First-principles data

According to r2SCAN meta-GGA, Co3SnGe2 (No. 191) has a λ of 0.25, a percentage of the electron-phonon coupling constant λ from the three lowest branches of 29 %, a superconducting critical temperature Tc of 0.00 K, a Tc^aniso of 0.00 K, a γ (with electron-phonon mass enhancement) of 5.7 mJ/(K² mol of formula units) and a N(EF) for both spins of 0.32 per eV per atom.
At the r2SCAN meta-GGA level, Ni3In2S2 (No. 166) shows a λ of 0.25, a percentage of the electron-phonon coupling constant λ from the three lowest branches of 20 %, a superconducting critical temperature Tc of 0.00 K, a Tc^aniso of 0.00 K, a γ (with electron-phonon mass enhancement) of 8.2 mJ/(K² mol of formula units) and a N(EF) for both spins of 0.40 per eV per atom.
According to r2SCAN meta-GGA, Ni2HfGa (No. 225) has a λ of 0.91, a percentage of the electron-phonon coupling constant λ from the three lowest branches of 71 %, a superconducting critical temperature Tc of 4.8 K, a Tc^aniso of 5.1 K, a McMillan superconducting critical temperature of 5.1 K and an Allen–Dynes Tc of 5.4 K.
According to r2SCAN meta-GGA, C15 TaV2 has a λ of 1.09, a percentage of the electron-phonon coupling constant λ from the three lowest branches of 30 %, a superconducting critical temperature Tc of 14 K, a Tc^aniso of 17 K, a McMillan superconducting critical temperature of 14 K and an Allen–Dynes Tc of 15 K. When it is measured, the superconducting temperature is 3.6 K (C-15).
At the PBEsol+SOC level, BaPtSi (No. 198) shows a λ of 0.19, a percentage of the electron-phonon coupling constant λ from the three lowest branches of 15 %, a superconducting critical temperature Tc of 0.00 K, a Tc^aniso of 0.00 K, a γ (with electron-phonon mass enhancement) of 1.9 mJ/(K² mol of formula units) and a N(EF) for both spins of 0.23 per eV per atom.
According to r2SCAN meta-GGA, SrRu2B2 (No. 139) has a λ of 0.37, a percentage of the electron-phonon coupling constant λ from the three lowest branches of 28 %, a superconducting critical temperature Tc of 0.17 K, a Tc^aniso of 0.23 K, a McMillan superconducting critical temperature of 0.21 K and an Allen–Dynes Tc of 0.21 K.
According to PBEsol+SOC, Ir2ZrIn (No. 139) has a λ of 0.19, a percentage of the electron-phonon coupling constant λ from the three lowest branches of 46 %, a superconducting critical temperature Tc of 0.00 K, a Tc^aniso of 0.00 K, a γ (with electron-phonon mass enhancement) of 3.0 mJ/(K² mol of formula units) and a N(EF) for both spins of 0.27 per eV per atom.
According to r2SCAN meta-GGA, Y4AsP2S (No. 10) has a λ of 0.19, a percentage of the electron-phonon coupling constant λ from the three lowest branches of 10 %, a superconducting critical temperature Tc of 0.00 K, a Tc^aniso of 0.00 K, a γ (with electron-phonon mass enhancement) of 4.6 mJ/(K² mol of formula units) and a N(EF) for both spins of 0.21 per eV per atom.